First-principles data

* hexagonal ordered Si0.5Ge0.5 [P-6m2], under +1.2% shear between [0001] and [11-20]: r²SCAN energy relative to the unstrained cell 0.509 meV/atom, shear stress 0.638 GPa
* In2Ga2PAs3 [P3m1], +3.6% uniaxial strain along [0001]: vdW-DF2 energy relative to the unstrained cell 9.814 meV/atom, uniaxial stress, positive in tension 2.952 GPa
* rhombohedral ordered Ge0.4Sn0.6 [R3m], biaxially strained by +1.5% in the (0001) plane: LDA energy relative to the unstrained cell 4.321 meV/atom, mean in-plane stress, positive in tension 1.624 GPa
* monoclinic Pb4Bi4Se5Te5 [Pm], biaxially strained by +1.6% in the (001) plane: r2SCAN+rVV10 energy relative to the unstrained cell 3.510 meV/atom, mean in-plane stress, positive in tension 1.102 GPa
* corundum-type Ga2O3, +3% (10-10) biaxial strain, out-of-plane dimension fixed: GFN1-xTB (tight binding) energy relative to the unstrained cell 15.07 meV/atom, mean in-plane stress, positive in tension 6.708 GPa
* cubic TiS2 [Fd-3m], +2% biaxial strain in the (110) plane: r2SCAN-L energy relative to the unstrained cell 4.744 meV/atom, mean in-plane stress, positive in tension 2.184 GPa
* rhombohedral Te3As4 [R-3m], biaxially strained by +1.2% in the (0001) plane: r2SCAN+D3(BJ) energy relative to the unstrained cell 2.278 meV/atom, mean in-plane stress, positive in tension 1.196 GPa
* trigonal Ga5AlP4As2 [P3m1], ε = +2% along [11-20], all other strain components zero: PET-OMat-S (machine-learned potential) energy relative to the unstrained cell 3.182 meV/atom, uniaxial stress, positive in tension 2.261 GPa
* 15R-SiC, uniaxially strained by -0.8% along [11-20]: GGA-PBEsol energy relative to the unstrained cell 0.974 meV/atom, uniaxial stress, positive in tension -3.795 GPa
* trigonal Ca2TeF2 [P-3m1], biaxially strained by -0.5% in the (11-20) plane: r2SCAN+SOC energy relative to the unstrained cell 0.341 meV/atom, mean in-plane stress, positive in tension -0.526 GPa
* rhombohedral CdAl4Sb4Se [R3m], uniaxially strained by +2.4% along [11-20]: PET-MAD-S 1.6+D3(BJ) (machine-learned potential) energy relative to the unstrained cell 3.455 meV/atom, uniaxial stress, positive in tension 1.605 GPa
* cubic Cs2NaAlF6 [Fm-3m], +2% biaxial strain in the (001) plane: GGA-PBEsol energy relative to the unstrained cell 1.735 meV/atom, mean in-plane stress, positive in tension 0.866 GPa
* Ga2Al3P3As2 [R3m], +1% biaxial strain in the (0001) plane, other dimensions held: r2SCAN+rVV10 energy relative to the unstrained cell 2.763 meV/atom, mean in-plane stress, positive in tension 2.040 GPa
* tetragonal FrLiHgS2 [I-4m2], under +0.75% shear between [110] and [001]: GGA-PBEsol energy relative to the unstrained cell 0.067 meV/atom, shear stress 0.114 GPa
* Ni2AuSn4 [R-3m], +3.6% biaxial strain in the (11-20) plane: PET-MAD-S 1.6 (machine-learned potential) energy relative to the unstrained cell 21.97 meV/atom, mean in-plane stress, positive in tension 4.621 GPa
* trigonal W2Mo2S5Te3 [P3m1], uniaxially strained by -0.8% along [11-20]: rev-vdW-DF2 energy relative to the unstrained cell 0.808 meV/atom, uniaxial stress, positive in tension -1.501 GPa